Simulation summary

Crystal; Space group; Case; Theory; Remark; Result; measured
C10H7BrN2O2; P-1; -; r2SCAN+rVV10; -; "average net Bader charge per C atom 0.30 e; average net Bader charge per H atom 0.15 e; average net Bader charge per O atom -1.18 e; average net Bader charge per N atom -0.78 e; average net Bader charge per Br atom -0.11 e"; -
Tl2Zr3OF12; R-3m; -; r2SCAN; -; "2p orbital population per O atom (occupied states) 4.9; centroid of the occupied O 2p PDOS (E_VBM = 0) -2.26 eV; 2p orbital population per F atom (occupied states) 5.6; centroid of the occupied F 2p PDOS (E_VBM = 0) -3.48 eV"; -
lithium trihydrogen selenite (Li(H2SeO3)(HSeO3)); Pc; -; r2SCAN; -; "rms vibrational amplitude of Li in the a direction at 298 K 0.129 Å; rms displacement of Li along the b axis at 298 K 0.165 Å; r.m.s. amplitude of thermal vibration of Li along the c-axis at T = 298 K 0.137 Å; rms vibrational amplitude of H in the a direction at 298 K 0.166 Å; rms displacement of H along the b axis at 298 K 0.168 Å; r.m.s. amplitude of thermal vibration of H along the c-axis at T = 298 K 0.152 Å"; -
amorphous Sb40Ge8Se52; -; -; r2SCAN+rVV10; "a learned potential made the glass; its conductivities tend to be high"; "Cahill-Pohl minimum thermal conductivity at 300 K 0.27 W/(m·K); high-temperature limit of the Cahill-Pohl minimum thermal conductivity 0.27 W/(m·K); longitudinal sound velocity 2.31 km/s; transverse sound velocity v_t 1.25 km/s"; -
CsBeCl3; R3m; -; r2SCAN+rVV10; -; mean atomic volume 28.2 Å3/atom; -
Sc3Se2S; Immm; -; PBEsol; -; "shear modulus μ 48 GPa; Young's modulus E 124 GPa"; -
Pb2AlTaO6; Fm-3m; Ti substituting for Al, 1 in 4; HSE06; doubtful: the moment doesn't fit the electron count, so bands are partly filled on this k-mesh; "calculated widest DOS gap near the Fermi level E_F 3.292 eV; calculated energy gap between occupied and unoccupied states 0.000 eV; total magnetization of the cell 0.750 Bohr magnetons; maximum local spin moment 0.370 Bohr magnetons"; -
CuHg2GaTe4; I-42m; (110) surface, a half-occupied layer of Hg2Te2 termination above CuGaTe2; r2SCAN+rVV10; -; surface energy 0.46 J/m²; -
BeSiP2; I-42d; -; r2SCAN; -; isochoric specific heat capacity (298 K) 0.750 J g⁻¹ K⁻¹; -
RbTlV2Cl8; R-3; -; r2SCAN+U+rVV10; -; "shortest V–Cl distance 2.23 Å; shortest Tl–Cl distance 3.22 Å; shortest Rb–Cl distance 3.41 Å"; -
SrPd2Sb; Pna21; -; r2SCAN; -; E_f -0.85 eV/atom; -
TiBr2I2; Cmmm; +5.4% shear strain between [001] and [100]; HSE06+D3; doubtful; effective mass of electrons 0.68 m_0; -
yavapaiite-type BaGe(PO4)2; -; antimony-on-germanium substitution; r2SCAN with HSE06 band edges; -; "charge-state transition level (-1/+1) referenced to the VBM 3.85 eV; charge-state transition level (-1/+1) under the CBM 2.69 eV"; -
BiSb3Te6; R-3m; -; r2SCAN + SOC; The undoped crystal's own electrons and holes change the coefficient by 10 μV/K or more up to 10¹⁸ per cm³ at 300 K, up to 10¹⁹ at 600 K and up to 10²⁰ at 900 K, and the second set's often at heavier doping and lower temperature too. Those values hang on the gap, and on giving electrons and holes the same relaxation time. r2SCAN usually makes a gap too narrow. HSE06 gives these bands a gap of 0.14 eV; "ratio of a-axis electrical conductivity to relaxation time at 300 K without doping 0.46 ×10¹⁸ per Ω m s; ratio of a-axis electrical conductivity to relaxation time at 600 K without doping 3.9 ×10¹⁸ per Ω m s; ratio of a-axis electrical conductivity to relaxation time at 900 K without doping 8.9 ×10¹⁸ per Ω m s; undoped conductivity σ along lattice vector c divided by scattering time τ at 300 K 0.14 ×10¹⁸ per Ω m s; undoped conductivity σ along lattice vector c divided by scattering time τ at 900 K 2.9 ×10¹⁸ per Ω m s"; -
ordered In0.5Ga0.5P0.5Sb0.5; R3m; -; r2SCAN; -; lowest Γ-point phonon frequency excluding acoustic modes (imaginary reported as negative) 32.28 cm^-1; -
FePd2Cu; P4/mmm; neutral interstitial oxygen, 32-atom cell; HISS; -; "mean density of states in a window of roughly ±0.4 eV centred on E_F 0.251 states/eV per atom; spin polarization near the Fermi level -24.52 %; total magnetization of the cell 30.86 Bohr magnetons; maximum local spin moment 3.501 Bohr magnetons"; -
CaNi2O4; P2/c; -; r2SCAN+U; -; elastic constant C46 10.0 GPa; -
Cs2Co3S4; Ibam; -; HSE06; -; calculated electronic band gap 2.61 eV; -
Ti3MoGa; Cmcm; -; r2SCAN; -; "3d orbital population per Ti atom (occupied states) 2.9; band center ε_3d − E_F of occupied Ti states -1.38 eV; 4d orbital population per Mo atom (occupied states) 5.5; band center ε_4d − E_F of occupied Mo states -1.76 eV; 4s orbital population per Ga atom (occupied states) 1.1; band center ε_4s − E_F of occupied Ga states -7.17 eV"; -
a-Ge7Se55Te38; -; -; r2SCAN+rVV10; a learned potential made the glass; volumetric mass density 4.92 g cm⁻³; -
C9H9Br2CuN2; C2/m; -; r2SCAN + SOC; "The undoped crystal's own electrons and holes change the coefficient by 10 μV/K or more up to 10¹⁹ per cm³ at 300 K, up to 10²¹ at 600 K and up to 10²¹ at 900 K, and the second set's often at heavier doping and lower temperature too. Those values, of which some even have their sign reversed, hang on the gap, and on giving electrons and holes the same relaxation time. r2SCAN usually makes a gap too narrow. HSE06 gives these bands a gap of 1.19 eV; The holes are so heavy that they may hop rather than move in bands, which the calculation assumes"; "300 K conductivity-to-relaxation-time ratio (undoped) 0.015 ×10¹⁸ per Ω m s; 600 K conductivity-to-relaxation-time ratio (undoped) 0.44 ×10¹⁸ per Ω m s; 900 K conductivity-to-relaxation-time ratio (undoped) 1.3 ×10¹⁸ per Ω m s"; -
ordered Hg0.5Cd0.5O; C2/m; -; r2SCAN; -; "convex hull distance ΔE_hull 0.0 meV per atom; E_coh 2.66 eV/atom; crystal density 8.83 g cm⁻³; energy of formation including the spin-orbit interaction -0.863 eV/atom"; -
Cs2Cd(SeO3)2; R-3m; at 300 K; r2SCAN; -; "median mean free path of heat-carrying phonons 9.3 nm; median group velocity v_g of the heat carriers 1.7 km/s; median phonon scattering time for heat-carrying modes 5.7 ps"; -
B21Cu29Ti50 metallic glass; -; -; r2SCAN; "a learned potential made the glass; this method failed its lab check"; "total thermal conductivity k (100 K) 1.72 W/(m·K); total thermal conductivity k (150 K) 2.46 W/(m·K); total thermal conductivity k (200 K) 3.15 W/(m·K); total thermal conductivity k (250 K) 3.81 W/(m·K); total thermal conductivity k (400 K) 5.75 W/(m·K); total thermal conductivity k (500 K) 7.04 W/(m·K)"; -
SrCeAgSe3; Cmcm; -; r2SCAN+rVV10; -; mean atomic volume 26.8 Å3/atom; -
Cs2PdI6; Fm-3m; holes; r2SCAN + SOC; The undoped crystal's own electrons and holes change the coefficient by 10 μV/K or more up to 10²⁰ per cm³ at 300 K, up to 10²⁰ at 600 K and up to 10²¹ at 900 K, and the second set's often at heavier doping and lower temperature too. Those values, of which some even have their sign reversed, hang on the gap, and on giving electrons and holes the same relaxation time. r2SCAN usually makes a gap too narrow. HSE06 gives these bands a gap of 0.40 eV; "S (900 K, doping 1e+18 cm⁻³) -56 uV/K; S (900 K, doping 1e+19 cm⁻³) -53 uV/K; S (900 K, doping 1e+20 cm⁻³) -19 uV/K; S (900 K, doping 1e+21 cm⁻³) 142 uV/K"; -
a-Sn0.39Zn0.31Ge0.3O1.69; -; -; r2SCAN+rVV10; a learned potential made the glass; "mass per unit volume 5.679 g cm⁻³; elastic modulus 98.089 GPa; cation coordination number (mean) 5.009; mean bond length 1.977 Å; energy of formation -1.698 eV/atom"; -
Ca2MoCu; Immm; -; PET-OMat, harmonic, on a structure that the potential relaxed and DFT didn't; -; "frequency of the softest zone-centre optic mode with a machine-learning interatomic potential (negative when imaginary) 6 cm^-1; maximum phonon frequency at Γ from a machine-learned interatomic potential (no NAC) 278 cm^-1; phonon ω_min over cell-doubling q (ML potential, < 0 if imaginary) -69 cm^-1; frequency of the most unstable phonon mode with a machine-learned interatomic potential (negative, or 0 if all modes are stable) -69 cm^-1; highest phonon frequency from a machine-learned interatomic potential 278 cm^-1"; -
dysprosia (Dy2O3); Ia-3; chromium-on-dysprosium substitution, site 8a at 0 0 0; HSE06; -; photoluminescence linewidth at 300 K for recombination of a conduction-band electron with the defect in charge state +1 0.70 eV; -
corundum-type thallic oxide; -; -; HSE06; -; calculated electronic band gap 0.00 eV; Tl2O3 (Ia-3): band gap = 1.4 eV (degenerate n-type)
ordered Ga0.5Al0.5Sb; P-4m2; interstitial hydrogen; r2SCAN+rVV10 with HSE06 band edges; -; "charge-state transition level (-1/+1) referenced to the VBM 0.41 eV; charge-state transition level (-1/+1) under the CBM 0.68 eV"; -
Al3Sc(111) bonded to LaOBr(001) (matlockite structure); -; -; r2SCAN+rVV10; -; interfacial separation 3.09 Å; -